compound; space group; theory; remark; result
orthorhombic CoLuC₂; Amm2; GGA-PBE; -; "conventional cell volume 92.05 Å³; number of formula units Z 2"
trigonal TiLi₂F₆; P-31m; PET-MAD-S 1.6+D3(BJ) (machine-learned potential); -; "conventional cell volume 88.78 Å³; number of atoms in the cell 9"
Sr2RhSe3F; C2/m; r²SCAN; -; "conventional cell volume (28 atoms) 661.1 Å³; volume per atom 23.61 Å³"
PtFe; R-3m; GGA-PBEsol; not the ground state; conventional cell volume (hexagonal axes, Z = 6) 160.5 Å³
D03 V₃Al; -; MS2; -; "conventional cell volume 219.6 Å³; number of formula units Z 4; volume per atom 13.72 Å³"
rhombohedral ZnMg₅Se₆; R3; GGA-PBE; -; conventional cell volume (hexagonal axes, Z = 3) 949.1 Å³
monoclinic Ga₃In₃AsN₅; Pm; HSE; -; "conventional cell volume (Z = 2) 372.6 Å³; volume per atom 15.53 Å³"
tetragonal VTaTi₂N₂; P4mm; GGA-PBEsol; -; "conventional cell volume (6 atoms) 70.05 Å³; volume per atom 11.68 Å³"
Sb2Ga2O4SeS; I4mm; HSE; -; "conventional cell volume 318.4 Å³; number of atoms in the cell 20"
GaAl2N3; Cmc21; r²SCAN; -; "conventional cell volume 257.3 Å³; number of atoms in the cell 24"
rhombohedral Ti₈C₅; R-3m; r²SCAN; -; "conventional cell volume (hexagonal axes) 483.3 Å³; number of atoms in the cell 39"
cubic Lu₂O₃; Ia-3; GGA-PBEsol; doubtful; "conventional cell volume 1098 Å³; number of atoms in the cell 80"
Fe4PtPd3; C2/m; GGA-PBEsol; -; conventional cell volume (16 atoms) 211.7 Å³
rocksalt ZrC; Fm-3m; GGA-PBEsol; -; "conventional cell volume 101.8 Å³; number of formula units Z 4"
trigonal TiSiC₂; P3m1; MACE-MPA-0 (machine-learned potential); -; "conventional cell volume 142.0 Å³; number of formula units Z 3"
trigonal Sn₃Cd₃S₄Se₂; P3m1; PET-OMat-S (machine-learned potential); -; conventional cell volume (12 atoms) 285.4 Å³
trigonal GaNiTlF₆; P312; optB88-vdW; -; conventional cell volume (9 atoms) 142.3 Å³
monoclinic Ba₂SbSnP; P2₁/m; HSE; -; "conventional cell volume 378.2 Å³; number of formula units Z 2"
ScCrCoB6; Pmma; GGA-PBE; -; conventional cell volume (Z = 2) 149.0 Å³
orthorhombic AlB₂N₃; Imm2; PET-OMAD-S (machine-learned potential); -; "conventional cell volume 87.05 Å³; number of formula units Z 2; volume per atom 7.254 Å³"
27R-SiC; R3m; r2SCANh; -; conventional cell volume (hexagonal axes, 54 atoms) 554.6 Å³
orthorhombic PtMo₅Nb₆; Immm; r²SCAN; -; "conventional cell volume 399.7 Å³; number of formula units Z 2"
KAlSeTe; I212121; r2SCAN+SOC; -; conventional cell volume (16 atoms) 523.4 Å³
cubic ZnSr₂SeO₆; Fm-3m; PBEsol+U; -; "conventional cell volume 460.9 Å³; number of formula units Z 4"